Simulation summary

Compound  Symmetry  Theory  Result  experiment
kesterite Cu₂ZnSnS₄  -  r2SCAN+rVV10  ρ 4.66 g/cm3; formation energy with respect to competing phases 4 meV atom⁻¹; cohesive energy 3.79 eV/atom  density 4.56 g/cm³ (kesterite)
Fe₂NiPt₃  P4/mmm  r²SCAN  ρ 15.3 g/cm3  -